[DFT (r2SCAN)] FrCr3Se3 (P6_3/m, #176): energy above hull (E_hull) = 0.0 meV/atom, density = 5.43 g/cm^3, formation energy with SOC = -0.857 eV atom⁻¹
[DFT (r2SCAN)] Y3IrSi3 (C2/m, #12): electron occupation of the 4d subshell per yttrium atom = 2.2, band center ε_4d − EF of occupied Y states = -2.29 eV, electron occupation of the 5d subshell per iridium atom = 8.1, band center ε_5d − EF of occupied Ir states = -3.40 eV, electron occupation of the 3p subshell per silicon atom = 2.9, band center ε_3p − EF of occupied Si states = -3.16 eV